DFT results

When NaEuGdF6 (space group P3) is calculated with GGA-PBE, the unit-cell volume (Z = 1) is 125.1 Å³.

When PtCoHf<sub>2</sub>Ge<sub>2</sub> (space group #156) is calculated with LDA, the unit-cell volume (6 atoms) is 95.11 Å³.

We ran r²SCAN on Al2SiO2N2 (space group Pm) and found that its unit-cell volume is 152.7 Å³ and its number of atoms in the cell is 14.

When CuNiTi (space group #107) is calculated with LDA, the unit-cell volume (6 atoms) is 72.43 Å³ and the volume per atom is 12.07 Å³.

We ran MACE-MPA-0 (machine-learned potential) on iron(II) sulfide (space group #194) and found that its unit-cell volume is 49.68 Å³, its number of atoms in the cell is 4 and its volume per atom is 12.42 Å³.

When gadolinium nitride (space group #225) is calculated with r²SCAN, the unit-cell volume (Z = 4) is 123.0 Å³.

When Cu2Ni3Sn2 (space group R-3m) is calculated with GGA-PBEsol, the unit-cell volume (hexagonal axes) is 286.2 Å³ and the number of atoms in the cell is 21.

When Pd<sub>2</sub>Mn (space group #63) is calculated with MACE-MPA-0 (machine-learned potential) (remark: not the ground state), the unit-cell volume is 184.8 Å³, the number of formula units Z is 4 and the volume per atom is 15.40 Å³.

When Si6CSn2Ge3 (space group C2) is calculated with r²SCAN, the unit-cell volume (24 atoms) is 495.7 Å³.

When IrNb<sub>5</sub> (space group #65) is calculated with GGA-PBEsol, the unit-cell volume (Z = 2) is 201.5 Å³.

We ran r²SCAN on Ga<sub>3</sub>NaP<sub>2</sub>S<sub>2</sub> (space group #115) and found that its unit-cell volume is 174.8 Å³ and its number of atoms in the cell is 8.

When HfBa<sub>2</sub>O<sub>4</sub> (space group #139) is calculated with r2SCAN+U, the unit-cell volume is 234.1 Å³ and the number of formula units Z is 2.